First-principles data

Crystal; Space group; Functional; Result
gold; -; DFT-PBEsol; cell volume V (4 atoms) 67.95 Å³
YSc3Pt4Bi4; P-43m; DFT (LDA); cell volume V (12 atoms) 268.9 Å³
Nb2Zn3Ga; R-3m; DFT-r2SCAN; cell volume V (hexagonal axes, Z = 3) 267.5 Å³
CLYC (caesium lithium yttrium chloride); -; PET-OMat-S+D3(BJ) (machine-learned potential); cell volume V (Z = 4) 1134 Å³